Calculated properties

rVV10 gives VCl₃ (C2/m, #12) a unit cell volume of 359.2 Å³ and a number of atoms in the cell of 16. optB88-vdW gives CrB-type YGe (Cmcm, #63) a cell volume V (8 atoms) of 186.0 Å³. r²SCAN gives Li₂MgPd₂ (R-3m, #166) a volume of the unit cell (hexagonal axes, 15 atoms) of 223.5 Å³ and a volume per atom of 14.90 Å³. r²SCAN predicts that HfTaCN (R-3m, #166) has a conventional cell volume (hexagonal axes) of 274.1 Å³ and a number of atoms in the cell of 24. r²SCAN gives LiNi2Ga3 (Immm) a cell volume V (24 atoms) of 294.2 Å³ and a volume per atom of 12.26 Å³. r²SCAN predicts that InGaN₂ (C222, #21) has a volume of the unit cell (104 atoms) of 1388 Å³ and a volume per atom of 13.35 Å³. PBEsol gives NaAgHgTe2 (P-4m2) a cell volume (5 atoms) of 147.7 Å³. r²SCAN predicts that Mg4RhPt (I422) has a volume of the conventional unit cell (Z = 2) of 222.7 Å³.